Simulation summary

crystal, space group, method, result
La3NpO7, P-1, r2SCAN+U, "electrons per atom (filled shells, La 5d) 1.1; band centre from the valence band top (filled shells, La 5d) -3.09 eV; electrons per atom (filled shells, La 4f) 0.2; band centre from the valence band top (filled shells, La 4f) -2.14 eV; electrons per atom (filled shells, Np 6d) 1.5; band centre from the valence band top (filled shells, Np 6d) -3.98 eV"
FeLaNaO6W, P2_1, DFT-HSE06, theoretical least direct gap 2.43 eV; theoretical band gap with spin-orbit coupling 2.29 eV